First-principles data

| Crystal | Space group | Functional | Isochoric heat capacity (50 K) [J/(mol K)] | Isochoric heat capacity (100 K) [J/(mol K)] | Isochoric heat capacity (200 K) [J/(mol K)] | Isochoric heat capacity (298 K) [J/(mol K)] | Isochoric heat capacity (600 K) [J/(mol K)] | Isochoric heat capacity (1000 K) [J/(mol K)] |
|---|---|---|---|---|---|---|---|---|
| CaPt5 | P6/mmm | DFT-r2SCAN | 67.2 | 114.6 | 139.2 | 144.6 | 148.2 | 149.4 |
| ZrRuSb | F-43m, No. 216 | DFT-r2SCAN | 25.5 | 53.7 | 68.4 | 72.0 | 74.1 | 74.7 |